Calculated properties

When NeLiBr (P63mc) is calculated with r²SCAN+D4, the cell volume V (Z = 2) is 125.0 Å³ and the volume per atom is 20.83 Å³.

When ZrMoV4 (F-43m) is calculated with AM05, the cell volume V (Z = 4) is 356.9 Å³ and the volume per atom is 14.87 Å³.

We ran r²SCAN on Mg4RhNi (I422) and found that its cell volume V is 211.0 Å³, its number of formula units Z is 2 and its volume per atom is 17.59 Å³.

When tetragonal bismuth(III) oxychloride (P4/nmm) is calculated with PBEsol, the cell volume V (6 atoms) is 110.7 Å³ and the volume per atom is 18.45 Å³.

We ran PET-OMAD-S (machine-learned potential) on TiWAg3Al3 (Pmmm) and found that its cell volume V is 127.8 Å³, its number of atoms in the cell is 8 and its volume per atom is 15.97 Å³.

When LiPtCdGa (F-43m) is calculated with PBEsol, the cell volume V (16 atoms) is 247.1 Å³.

We ran HSE06 on CaAu2P (Cm) and found that its cell volume V (Z = 2) is 175.2 Å³ and its volume per atom is 21.90 Å³.

When Nb4Rh (R-3m) is calculated with optB86b-vdW, the cell volume V (hexagonal axes) is 256.3 Å³, the number of atoms in the cell is 15 and the volume per atom is 17.09 Å³.

When NiRu2 (P-3m1) is calculated with PBEsol, the cell volume V is 37.74 Å³, the number of atoms in the cell is 3 and the volume per atom is 12.58 Å³.

When Sc4SbTe3 (Pmm2) is calculated with PET-OMat-S (machine-learned potential), the cell volume V is 208.5 Å³, the number of formula units Z is 1 and the volume per atom is 26.06 Å³.

When BaCo4O5 (I-4) is calculated with r²SCAN, the cell volume V is 262.4 Å³ and the number of atoms in the cell is 20.

We ran r²SCAN on LaNi2BiSb (P4/nmm) and found that its cell volume V (10 atoms) is 211.7 Å³.

When NiPt2O6 (C2/c) is calculated with r²SCANh, the cell volume V is 1777 Å³ and the number of atoms in the cell is 144.

We ran PBEsol on PbHgF3 (R3c) and found that its cell volume V (hexagonal axes, Z = 6) is 514.9 Å³ and its volume per atom is 17.16 Å³.

When PdNi2Al (P4/mmm) is calculated with PBEsol, the cell volume V is 48.30 Å³, the number of atoms in the cell is 4 and the volume per atom is 12.07 Å³.

When Ti2Mn3Te4 (Cm) is calculated with PBEsol (remark: doubtful), the cell volume V is 356.9 Å³, the number of atoms in the cell is 18 and the volume per atom is 19.83 Å³.

We ran r²SCAN on UPt3 (P63/mmc) and found that its cell volume V is 142.6 Å³ and its number of atoms in the cell is 8.

We ran MACE-MPA-0+D3(BJ) (machine-learned potential) on SnS2 (Ibam) and found that its cell volume V (12 atoms) is 340.2 Å³ and its volume per atom is 28.35 Å³.

We ran r²SCAN on ilmenite CdSnO3 (R-3) and found that its cell volume V (hexagonal axes) is 390.0 Å³ and its number of formula units Z is 6.

When Lu3Rh2Pt (P4/mmm) is calculated with PBEsol, the cell volume V (Z = 1) is 111.1 Å³.

We ran r²SCAN on Sr4Au3 (I-43d) and found that its cell volume V (Z = 4) is 889.0 Å³.

We ran EAM (force field) on TaCu2 (Fmmm) (remark: doubtful: it relaxed to a cell whose proportions differ from the given one's by over 8%) and found that its cell volume V (12 atoms) is 162.0 Å³.

We ran revTPSS on 9R-barium ruthenium trioxide and found that its cell volume V (hexagonal axes) is 616.5 Å³ and its number of atoms in the cell is 45.

When C16H10ZnN4O2 (P-1) is calculated with rVV10, the cell volume V (33 atoms) is 325.6 Å³ and the volume per atom is 9.866 Å³.